Simulation summary

Formula	Space group	Functional	Result
monoclinic K3La2AcS6	C2/m	r²SCAN+rVV10 shifted to the HSE06 gap	index of refraction at 589 nm for light polarized perpendicular to the ab-plane 2.12; refractive index along the b axis at 589 nm 2.25; refractive index along the a axis at 589 nm 2.25
CoPO3F·3H2O	P-1	r²SCAN+U+rVV10 shifted to the HSE06 gap	principal refractive index at 589 nm (41° from b) 1.55; principal refractive index at 589 nm (axis inclined 26° to c) 1.56; real part of the refractive index at 589 nm with the electric field 43° off the a axis 1.59
BaMg2(PO4)2	P-3	r²SCAN shifted to the HSE06 gap	refractive index at 589 nm (E ⊥ c) 1.54; nc(589 nm) 1.55
orthorhombic Tl2B2S5	Cmcm	r²SCAN+rVV10 shifted to the HSE06 gap	refractive index along the a axis at 589 nm 2.74; refractive index along the b axis at 589 nm 2.62; nc(589 nm) 2.33
triclinic C28H18Cl6	P-1	r²SCAN+rVV10 shifted to the HSE06 gap	principal refractive index at 589 nm (axis inclined 33° to c) 1.75; real part of the refractive index at 589 nm with the electric field 18° off the a axis 1.86; principal refractive index at 589 nm (50° from b) 1.96
K2SiH2F4	C2/m	r²SCAN shifted to the HSE06 gap	principal refractive index at 589 nm (axis inclined 19° to c) 1.46; refractive index along the b axis at 589 nm 1.46; real part of the refractive index at 589 nm with the electric field 16° off the a axis 1.48
tetragonal K3IF8	I4/mmm	r²SCAN shifted to the HSE06 gap	refractive index at 589 nm (E ⊥ c) 1.64; nc(589 nm) 1.65
triclinic C8H8ClN3S	P-1	r²SCAN+rVV10 shifted to the HSE06 gap	principal refractive index at 589 nm (42° from b) 1.59; principal refractive index at 589 nm (49° from b) 1.94; real part of the refractive index at 589 nm with the electric field 43° off the a axis 2.56
Sr2CuUO6	C2/m	r²SCAN shifted to the HSE06 gap	index of refraction for 589 nm light polarized perpendicular to the bc-plane 2.06; refractive index along the b axis at 589 nm 2.17; nc(589 nm) 2.20
tetragonal Cs3Ca2I7	I4/mmm	r²SCAN+rVV10 shifted to the HSE06 gap	refractive index at 589 nm (E ⊥ c) 1.85; nc(589 nm) 1.86
triclinic C20H12FeN8Pd	P-1	r²SCAN+rVV10 shifted to the HSE06 gap	principal refractive index at 589 nm (11° from b) 1.79; real part of the refractive index at 589 nm with the electric field 45° off the a axis 2.00; principal refractive index at 589 nm (axis inclined 38° to c) 2.33
Na2BaPbCl6	R3	r²SCAN+rVV10 shifted to the HSE06 gap	refractive index at 589 nm (E ⊥ c) 1.81; nc(589 nm) 1.78
trigonal HgNi2F6	P-31m	r²SCAN+U shifted to the HSE06 gap	refractive index at 589 nm (E ⊥ c) 1.65; nc(589 nm) 1.64
monoclinic cesium bisulfate	-	r²SCAN shifted to the HSE06 gap	real part of the refractive index at 589 nm with the electric field 49° off the a axis 1.53; refractive index along the b axis at 589 nm 1.55; principal refractive index at 589 nm (axis inclined 29° to c) 1.56
rhombohedral RbYBe2Br8	R-3	r²SCAN+rVV10 shifted to the HSE06 gap	refractive index at 589 nm (E ⊥ c) 1.88; nc(589 nm) 1.89
RbHgAuSe2	P2/c	r²SCAN+rVV10 shifted to the HSE06 gap	real part of the refractive index at 589 nm with the electric field 26° off the a axis 2.63; refractive index along the b axis at 589 nm 2.70; principal refractive index at 589 nm (axis inclined 44° to c) 2.88